Calculated properties

monoclinic BrClO$_2$Pb$_2$Zn in Cm, monoclinic by r2SCAN+rVV10 => average bond length from Br to its 2 closest atoms 2.873 angstrom, average bond length from Cl to its 2 closest atoms 2.656 angstrom